Computed values

Calculations on C16H15NOS (No. 1) with r2SCAN+rVV10 yield an electron effective mass of 3.50 m₀.